Calculated properties

With r²SCAN, we obtain for intermetallic NbWCo10 [P312, trigonal] (pressurized to 3 GPa) a volume per atom of 11.4 Å3/atom.
Calculations on intermetallic Sc12Fe6In [Im-3, cubic] with r²SCAN yield an In 5p electron count per atom (filled states) of 3.1 and an indium 5p band centre (filled states only, Fermi level at zero) of -1.81 eV.
With BEEF-vdW, we obtain for intermetallic Mo2RuCu [Fm-3m, cubic] (remark: without LO-TO splitting) a top zone-centre optical mode of 182 cm^-1.
With r²SCAN, we obtain for Li6CuF8 [I4/mmm] a volume per atom of 9.0 Å3/atom.
With r²SCAN+D3(BJ), we obtain for Zr substituting for Ta in Ta2PdS6 [C2/m] (1 in 6) a DOS near EF (about ±0.4 eV) of 0.206 states/eV per atom.
With r²SCAN+U+rVV10, we obtain for TlCdCo2Cl8 [P-1] a cobalt 3d band centre (filled states only, valence band top at zero) of -3.48 eV, a Cl 3p electron count per atom (filled states) of 5.5 and a chlorine 3p band centre (filled states only, valence band top at zero) of -1.92 eV.
Calculations on strontium europium ruthenium oxide (Sr2EuRuO6) [P2_1/c, monoclinic] with r²SCAN yield a first-neighbor distance r(Ru–O) of 1.95 Å, a first-neighbor distance r(Eu–O) of 2.26 Å and a first-neighbor distance r(Sr–O) of 2.53 Å.
With r²SCAN, we obtain for Nb10CoRh [C2/m] a mean Rh–neighbor distance (8 nearest neighbors) of 2.782 Å and a mean Co–neighbor distance (8 nearest neighbors) of 2.773 Å.
Calculations on strontium magnesium nickel germanide (SrMgNiGe2) [I-4m2, tetragonal] with r²SCAN yield a principal EFG component Vzz at the Sr site of 1.37 ×10²¹ V/m², an electric field gradient asymmetry η at the strontium nucleus of 0.00, an unsigned quadrupole coupling constant (QCC) of Sr of 10.1 MHz, a max. NQR freq. (Sr) of 1.68 MHz, a principal EFG component Vzz at the Mg site of -0.20 ×10²¹ V/m² and an electric field gradient asymmetry η at the magnesium nucleus of 0.00.
With r²SCAN with HSE06 band edges, we obtain for the point defect Ti(Ga) in gallium titanium oxide (Ga4TiO8) [C2/m, monoclinic] (4i position, fractional coordinates 0.24, 0, 0.64) (remark: further charges may be stable) a (0/+1) donor level above the valence band of 3.57 eV and a (0/+1) donor level below the conduction band of 0.69 eV.
Calculations on Ba2SeS [R3m, rhombohedral] with r²SCAN+rVV10 yield a formation enthalpy of -2.34 eV atom⁻¹.
Calculations on aluminum nitride (AlN) [Fm-3m, cubic] (pressurized to 10 GPa) with HSE (remark: doubtful: the step to a band edge, which was taken from another method's bands, may not hold here) yield a calculated band gap of 6.62 eV. In the lab, AlN (hexagonal) at ambient pressure shows a band gap of 6.2 eV (300 K, direct).
Calculations on the point defect Eu(Mg) in MgGeSb2 [I-42d, tetragonal] (at the allowed chemical potentials that minimize its formation energy) with r²SCAN+rVV10 with HSE06 band edges yield an E_form at the VBM (q = +3) of 2.24 eV, an E_form at the VBM (q = +2) of 1.95 eV, an E_form at the VBM (q = +1) of 1.77 eV, an E_form at the VBM (q = 0) of 1.84 eV, an E_form at the VBM (q = -1) of 2.92 eV and an E_form at the VBM (q = -2) of 4.24 eV.
With r²SCAN+SOC, we obtain for the point defect Br(S) in a sheet of tantalum sulfide (TaS2) (substitution level 1/24) a DOS near EF (about ±0.4 eV) of 0.325 states/eV per atom.
Calculations on Be2AlPN4 [Pmn2_1, orthorhombic] with r²SCAN yield a shear elastic modulus of 172 GPa and a modulus of elasticity in tension of 412 GPa.
Calculations on AlSiSe [R-3m, rhombohedral] (600 K) with r²SCAN+rVV10 yield a median velocity of phonons carrying heat along the worst-conducting direction of 1.6 km/s and a median relaxation time of heat-carrying phonons along the lowest-κ direction of 41 ps.
With HSE, we obtain for the (100) pyrite-type PtN2 surface (N termination above Pt, from the bulk band edges) a conduction band minimum below the vacuum level of 3.51 eV.
Calculations on intermetallic YSc2Ag6 [C2/m, monoclinic] with r²SCAN yield an yttrium 4d density of states at the Fermi energy per eV per yttrium atom of 0.58, a scandium 3d density of states at the Fermi energy per eV per scandium atom of 0.94 and a silver 4d density of states at the Fermi energy per eV per silver atom of 0.037.
With r²SCAN, we obtain for calcium platinum oxide (Ca2PtO4) [Imma, orthorhombic] a volume per atom of 14.1 Å3/atom.
Calculations on LuCuO2 [R-3m] (+1% biaxial strain in the (10-10) plane) with HSE yield a min. optical phonon freq. at Γ (imag. as negative) of 113.6 cm^-1.
With DFT-LDA, we obtain for MoF6 [Im-3m] (at 6 GPa) a calculated lowest direct bandgap of 4.318 eV.
With r²SCAN+U, we obtain for copper chromium oxide (CuCrO4) [C2/c, monoclinic] a magnetization M of 0.00 μB/atom.
Calculations on magnesium carbide (MgC2) [P4_2/mnm, tetragonal] with r²SCAN yield a compression modulus of 83 GPa.
With r²SCAN, we obtain for a (0001)-oriented film of intermetallic Sc3Rh2 (~11 Å thick) a work function of 2.82 eV.
With r²SCAN+U, we obtain for CoPO4 [Cmcm, orthorhombic] an a-axis hole mass mh,a of 1.1 m₀, a hole eff. mass (b direction) of 1.3 m₀ and an effective hole mass along the crystallographic c axis of 1.6 m₀.
Calculations on Ga3P2Sb [P-4m2, tetragonal] with r²SCAN+SOC yield a formation enthalpy of -0.36 eV atom⁻¹.
With N12, we obtain for Mg2Si [Fm-3m] a min. optical phonon freq. at Γ (imag. as negative) of 271.5 cm^-1.
Calculations on F(C)–Ge(Si) in 4H-SiC [P6_3mc, hexagonal] with HSE yield a (+1/+3) transition level above the valence band of 0.92 eV, a (+1/+3) transition level below the conduction band of 2.22 eV, a (0/+1) donor level above the valence band of 2.87 eV, a (0/+1) donor level below the conduction band of 0.27 eV, a (−1/0) acceptor level above the valence band of 2.99 eV and a (−1/0) acceptor level below the conduction band of 0.15 eV.
With r²SCAN, we obtain for copper gold fluoride (CuAu2F8) [P2_1/c, monoclinic] (remark: without LO-TO splitting) a top zone-centre optical mode of 629 cm^-1.
Calculations on the point defect K(i) in amorphous O0.625Al0.25Si0.125 (site average) with HSE (remark: this method failed its lab check; a learned potential made the glass; HSE06 spreads holes too much in silica; the carrier often lies away from the defect) yield a (0/+1) donor level above the valence band of 5.31 eV and a (0/+1) donor level below the conduction band of 0.43 eV.
Calculations on KN2SO2F5 [P21/m] with r²SCAN+rVV10 yield an average volume of potassium atoms by Bader partitioning of 19.1 Å3, an average volume of nitrogen atoms by Bader partitioning of 9.0 Å3, an average volume of sulfur atoms by Bader partitioning of 3.5 Å3, an average volume of oxygen atoms by Bader partitioning of 14.0 Å3 and an average volume of fluorine atoms by Bader partitioning of 13.7 Å3.
With PET-OMAD-S (machine-learned potential), we obtain for iridium cobalt silicide (IrCo3Si4) [R3, rhombohedral] an elastic constant C44 of 97.83 GPa, a Poisson's ratio νH in the Hill approximation of 0.315, a polycrystalline longitudinal sound velocity of 6.420 km/s, a polycrystalline shear wave velocity of 3.340 km/s and a Debye temperature derived from elastic moduli of 496.1 K.